Calculated properties

HSE06 gives Ag2SnSe3 [Cmc21] (-3% biaxial strain in the (001) plane) a theoretical minimum direct band gap of 0.638 eV. GGA-PBEsol predicts that ScInGa2N4 [P2/m] has a theoretical minimum direct band gap of 0.929 eV.